Calculated properties

| formula | space group | functional | result |
|---|---|---|---|
| ScMgIr2Ga2 | P-3m1 | r²SCAN | interband ε2 (3 eV) 15; interband ε2 (5 eV) 8.7 |
| Sr2Pd3Al5 | Ibam | r²SCAN | interband ε2 (0.5 eV) 97; interband ε2 (0.75 eV) 59; interband ε2 (1 eV) 42; interband ε2 (1.25 eV) 33; interband ε2 (1.5 eV) 22; interband ε2 (2 eV) 9.8 |
| ScRh₆Al₅ | Cmmm, #65 | r²SCAN | interband ε2 (0.5 eV) 20; interband ε2 (0.75 eV) 26; interband ε2 (1 eV) 25; interband ε2 (1.25 eV) 24; interband ε2 (1.5 eV) 22; interband ε2 (2 eV) 16 |
| ordered Sr₀.₂₅Ca₀.₇₅Pd₂ | R3m, #160 | r²SCAN | interband ε2 (3 eV) 10; interband ε2 (5 eV) 4.6 |
| Ca₃GaGe₃ | Imm2, #44 | r²SCAN | interband ε2 (3 eV) 17; interband ε2 (5 eV) 7.0 |
| AcPd₄Al | Cmmm, #65 | r²SCAN | interband ε2 (0.5 eV) 75; interband ε2 (0.75 eV) 63; interband ε2 (1 eV) 43; interband ε2 (1.25 eV) 31; interband ε2 (1.5 eV) 24; interband ε2 (2 eV) 18 |
| BaPdGe3 | I4mm | r²SCAN | interband ε2 (0.5 eV) 59; interband ε2 (0.75 eV) 33; interband ε2 (1 eV) 32; interband ε2 (1.25 eV) 16; interband ε2 (1.5 eV) 14; interband ε2 (2 eV) 15 |
| CuPd₂S₄ | Fd-3m, #227 | r²SCAN | interband ε2 (3 eV) 11; interband ε2 (5 eV) 4.9 |